| Compound | Space group | System | Method | Result |
|---|---|---|---|---|
| ordered W$_{0.5}$Mo$_{0.5}$ | P2$_1$/m | at the lattice parameters of TiMo | PBEsol | electron-phonon coupling constant λ 0.347; electrons' mean free path at 300 K 14.32 nm |
| BaGe$_2$S$_5$ | Fd$\bar{3}$m | - | r2SCAN | energy above competing phases -10 meV/atom |